Computed values

Task: estimate the r2SCAN+rVV10 and r2SCAN result for HLiO3PTl [C2] (remark: signs depend on the cell's orientation).
Answer: e14 coefficient 0.14 C/m2, e16 coefficient -0.10 C/m2, e21 coefficient 0.02 C/m2, e22 coefficient -0.17 C/m2, e23 coefficient -0.08 C/m2 and e25 coefficient 0.04 C/m2